Task: estimate the AM05 result for MoRu3 [P63/mmc, #194].
Answer: volume of the conventional unit cell (8 atoms) 109.0 Å³ and volume per atom 13.63 Å³

Q: What does PET-OMAD-S (machine-learned potential) give for Ag3TeSe4 [Imma, #74]?
A: The volume of the conventional unit cell (Z = 4) is 691.6 Å³.

Task: estimate the DFT (r2SCAN) result for Ag3Sn [Fm-3m, #225].
Answer: volume of the conventional unit cell (16 atoms) 303.8 Å³

Task: estimate the GFN1-xTB (tight binding) result for rock salt InAs [Fm-3m, #225].
Answer: volume of the conventional unit cell 156.2 Å³ and number of atoms in the cell 8

Q: What does r2SCAN+rVV10 give for RbGaCl4 [Pnma, #62]?
A: The volume of the conventional unit cell (24 atoms) is 707.3 Å³ and the volume per atom is 29.47 Å³.

Task: estimate the DFT (LDA) result for ZnTe [R3m].
Answer: volume of the conventional unit cell (hexagonal axes, 36 atoms) 1002 Å³ and volume per atom 27.83 Å³

Task: estimate the DFT (LDA) result for MgCdTe2 [I-42d, #122].
Answer: volume of the conventional unit cell 518.7 Å³ and number of atoms in the cell 16

Task: estimate the r2SCAN+D3(BJ) result for C10H8BrN3O2 [P21/m, #11].
Answer: volume of the conventional unit cell (Z = 2) 508.6 Å³

Task: estimate the r2SCAN+rVV10 result for BaSrMgAs2 [Cmc21, #36].
Answer: volume of the conventional unit cell (Z = 4) 602.8 Å³ and volume per atom 30.14 Å³

Task: estimate the DFT (PBEsol) result for La2Mg3Cd5 [Amm2, #38].
Answer: volume of the conventional unit cell 502.8 Å³ and number of formula units Z 2

Q: What does vdW-DF-cx give for PbMgGe2Cl14 [P-3, #147]?
A: The volume of the conventional unit cell (18 atoms) is 551.5 Å³ and the volume per atom is 30.64 Å³.

Q: What does DFT (r2SCAN) give for Ba3MgPtO6 [R-3c, #167]?
A: The volume of the conventional unit cell (hexagonal axes) is 1014 Å³ and the number of formula units Z is 6.

Q: What does DFT (PBEsol) give for SrCu2AsSb [P4/nmm, #129]?
A: The volume of the conventional unit cell is 199.1 Å³ and the number of formula units Z is 2.

Q: What does r2SCAN+D3(BJ) give for LaPb3 [Pm-3m, #221]?
A: The volume of the conventional unit cell is 118.2 Å³ and the number of formula units Z is 1.

Task: estimate the DFT (r2SCAN) result for Sc2WO6 [P321, #150].
Answer: volume of the conventional unit cell 315.6 Å³ and number of formula units Z 3

Q: What does DFT (r2SCAN) give for HfRuGe [P-62m]?
A: The volume of the conventional unit cell (9 atoms) is 145.7 Å³.

Task: estimate the r2SCAN+rVV10 result for defect stannite CdIn2Te4.
Answer: volume of the conventional unit cell 491.7 Å³ and number of formula units Z 2

Task: estimate the MS0 result for alpha-CuInSe2.
Answer: volume of the conventional unit cell (16 atoms) 391.5 Å³ and volume per atom 24.47 Å³

Task: estimate the r2SCAN+rVV10 result for NiTa2Se2S3 [Cmcm, #63].
Answer: volume of the conventional unit cell (Z = 4) 663.0 Å³

Task: estimate the WC result for LaVO4 [I41/a, #88].
Answer: volume of the conventional unit cell (Z = 4) 317.0 Å³ and volume per atom 13.21 Å³

Task: estimate the DFT (r2SCAN) result for Ba2TaPt4Si3 [P-4m2, #115].
Answer: volume of the conventional unit cell (10 atoms) 201.1 Å³

Task: estimate the HSE12s result for NbMo2 [Fd-3m, #227].
Answer: volume of the conventional unit cell (Z = 8) 402.8 Å³

Q: What does DFT (PBEsol) give for Mn2FeNi3 [Pmmm]?
A: The volume of the conventional unit cell is 63.33 Å³ and the number of atoms in the cell is 6.

Q: What does r2SCAN+U+rVV10 give for CoW2Cl10 [Cc]?
A: The volume of the conventional unit cell (Z = 4) is 1267 Å³.